Task: estimate the PBE force theorem result for CrBa2S2Br2 (space group No. 139) (transition: Néel).
Answer: Weiss constant θ from force-theorem Jij -447 K, magnon bandwidth from the magnetic force theorem 53 meV and speed of spin waves within the force-theorem approach 27.0 km s⁻¹

Q: What does LDA force theorem give for Co (space group P63/mmc) (transition: Curie)?
A: The Weiss constant θ from force-theorem Jij is 1420 K, the magnon bandwidth from the magnetic force theorem is 620 meV and the force-theorem spin wave stiffness coefficient is 580 meV Å².
Experimentally, Co (Fm-3m) has a Curie-Weiss temperature of 1428 K (paramagnetic Curie temperature, extrapolated from above Tc). Experimentally, Co (hcp, P63/mmc) has a spin-wave stiffness of 510 meV Å² (triple-axis neutron spectrometry).

Task: estimate the PBE force theorem result for cubic perovskite SrCoO3 (space group Pm-3m) (transition: Curie).
Answer: Weiss constant θ from force-theorem Jij 566 K and magnon bandwidth from the magnetic force theorem 339 meV

Task: estimate the PBE force theorem result for FeVB2O6 (space group No. 148) (transition: Curie).
Answer: Weiss constant θ from force-theorem Jij -334 K, magnon bandwidth from the magnetic force theorem 100 meV and force-theorem spin wave stiffness coefficient 275 meV Å²

Task: estimate the PBE force theorem result for Mn3Re2Cl14 (space group C2) (transition: Curie).
Answer: Weiss constant θ from force-theorem Jij -420 K